First-principles data

At the r2SCAN, of the electrons alone, at long wavelengths level, OsRuGe3 (Pnc2, #30) shows an optical birefringence of 0.202 and a n of 4.646.